First-principles data

formula; symmetry; theory; remark; E_mix (ref. Hf3ZrO8 and Ti3ZrO8, both I-42m) [meV atom⁻¹]
HfTi2ZrO8; I-4; MACE-MPA-0 (machine-learned potential); doubtful: the cell and its end members may not have kept one structure; -61.63